First-principles data

crystal & space group & functional & lowest zone-center optical phonon frequency (negative if imaginary) [cm^-1] \\
\hline
tetragonal Nb3CN2 & I4/mmm & r²SCAN & 127.3 \\